DFT results

## A-type yttrium sesquioxide [P-3m1], Hf substituting for Y
r2SCAN with HSE06 band edges results
unpaired electron number in the q = +1 state: 0.00
unpaired electron number in the q = 0 state: 1
unpaired electron number in the q = -1 state: 0.00

## rhombohedral ZnSnF6 (zinc hexafluorostannate) [R-3], Li substituting for Zn
r2SCAN with HSE06 band edges results
remark: further charges may be stable
unpaired electron number in the q = 0 state: 1
unpaired electron number in the q = -1 state: 0.00

## orthorhombic C10H8N6Se2Zn [Cmce], H vacancy, Wyckoff site 16g, x = 0.11, y = 0.18, z = 0.06
r2SCAN+rVV10 with HSE06 band edges results
unpaired electron number in the q = +1 state: 0.00
unpaired electron number in the q = 0 state: 1
unpaired electron number in the q = -1 state: 0.00

## tetragonal Cu2BeSiS4 [I-42m], Cr substituting for Cu
r2SCAN with HSE06 band edges results
remark: further charges may be stable
unpaired electron number in the q = +2 state: 3
unpaired electron number in the q = +1 state: 4
unpaired electron number in the q = 0 state: 5
unpaired electron number in the q = -2 state: 3

## clinopyroxene CaZnGe2O6, Li substituting for Ca
r2SCAN with HSE06 band edges results
remark: further charges may be stable
unpaired electron number in the q = 0 state: 1
unpaired electron number in the q = -1 state: 0.00

## monoclinic Ag2CdSiTeSe3 [Cm], Se vacancy, at (0.85, 0, 0.7), Wyckoff 2a
r2SCAN+rVV10 with HSE06 band edges results
unpaired electron number in the q = 0 state: 0.00
unpaired electron number in the q = -1 state: 1

## AgCuAl2Te4 [I-42m], Co on Cu's site
r2SCAN+rVV10 with HSE06 band edges results
remark: further charges may be stable
unpaired electron number in the q = +1 state: 3
unpaired electron number in the q = 0 state: 2

## delafossite copper scandium oxide [R-3m], H in an interstitial position
r2SCAN with HSE06 band edges results
unpaired electron number in the q = +1 state: 0.00
unpaired electron number in the q = 0 state: 1
unpaired electron number in the q = -1 state: 0.00

## scheelite-type zirconium(IV) silicate, Cl substituting for O
r2SCAN with HSE06 band edges results
remark: further charges may be stable
unpaired electron number in the q = +1 state: 0.00
unpaired electron number in the q = 0 state: 1

## double perovskite calcium magnesium tungstate, O vacancy, atomic position 4e: 0.26, 0.72, 0.45
r2SCAN with HSE06 band edges results
remark: further charges may be stable
unpaired electron number in the q = +2 state: 0.00
unpaired electron number in the q = +1 state: 1
unpaired electron number in the q = 0 state: 0.00

## trigonal lithium indium molybdenum oxide LiInMo3O8 [P3m1], In-on-Mo antisite defect
r2SCAN with HSE06 band edges results
remark: further charges may be stable
unpaired electron number in the q = +1 state: 0.00
unpaired electron number in the q = 0 state: 1
unpaired electron number in the q = -1 state: 0.00

## tetragonal CaMg3SiN4 [I41/a], C substituting for N, Wyckoff site 16f, x = 0.05, y = 0.43, z = 0.7
r2SCAN with HSE06 band edges results
unpaired electron number in the q = +1 state: 2
unpaired electron number in the q = 0 state: 1
unpaired electron number in the q = -1 state: 0.00